First-principles data

(010) monoclinic ordered Sn0.5Ge0.25Si0.25 surface (space group No. 11), hydrogen-terminated film, 8.6 Å thick; HSE06; distance between the film's outermost nuclei other than H 6.399 Å; shortest distance between two atoms other than H 2.387 Å